## Mg2GeSe4 (I-42m)
r2SCAN+rVV10 results
conventional cell volume: 379.1 Å³
number of formula units Z: 2
volume per atom: 27.08 Å³

## Sc4Al3GaO12 (P-1)
r2SCAN results
conventional cell volume: 189.3 Å³
number of formula units Z: 1

## intermetallic Ta₂Co₃Ru (P6₃/mmc, hexagonal)
r2SCAN results
conventional cell volume: 160.0 Å³
number of atoms in the cell: 12
volume per atom: 13.33 Å³

## hcp lanthanum (P6₃/mmc, hexagonal)
r2SCAN+rVV10 results
conventional cell volume: 74.23 Å³
number of atoms in the cell: 2
volume per atom: 37.12 Å³